DFT results

Calculations on LiCa2AlSi2 [Pmc21] with DFT (r2SCAN) yield a unit cell volume of 250.1 Å³ and a number of formula units Z of 2.

Calculations on orthorhombic AgInS₂ with DFT-PBEsol yield a unit-cell volume of 381.8 Å³ and a number of atoms in the cell of 16.

Calculations on ZrSn24Ge7O40 [P1] with r2SCANh yield a cell volume (Z = 1) of 1200 Å³.

With PET-OMat-S (machine-learned potential), we obtain for WPd₄ intermetallic [No. 87] a unit cell volume (10 atoms) of 151.5 Å³.

Calculations on lanthanum lutetium aluminum oxide (La₃LuAl₄O₁₂) [No. 229] with DFT (r2SCAN) yield a unit cell volume (40 atoms) of 423.5 Å³ and a volume per atom of 10.59 Å³.

With DFT-PBE, we obtain for B2 HfPt [No. 221] a unit cell volume (2 atoms) of 36.89 Å³.

Calculations on rhenium nickel phosphide (ReNiP) [No. 62] with DFT (r2SCAN) yield a cell volume V (12 atoms) of 142.8 Å³ and a volume per atom of 11.90 Å³.

With hybrid DFT (HSE06), we obtain for CGe2Si5 [I-42m] a cell volume V (16 atoms) of 281.8 Å³ and a volume per atom of 17.61 Å³.